DFT results

When Mg3CrN4 (Pmn2_1, No. 31) is calculated with DFT (r2SCAN), the phonon entropy S_ph(50 K) is 3.2 J/(mol K), the phonon entropy S_ph(100 K) is 19.2 J/(mol K), the phonon entropy S_ph(200 K) is 67.2 J/(mol K), the phonon entropy S_ph(298 K) is 115.2 J/(mol K), the phonon entropy S_ph(600 K) is 227.2 J/(mol K) and the phonon entropy S_ph(1000 K) is 322.4 J/(mol K). When SrAg2GeS4 (I222, No. 23) is calculated with DFT (r2SCAN), the phonon entropy S_ph(50 K) is 52.8 J/(mol K), the phonon entropy S_ph(100 K) is 123.2 J/(mol K), the phonon entropy S_ph(200 K) is 227.2 J/(mol K), the phonon entropy S_ph(298 K) is 298.4 J/(mol K), the phonon entropy S_ph(600 K) is 432.0 J/(mol K) and the phonon entropy S_ph(1000 K) is 532.8 J/(mol K).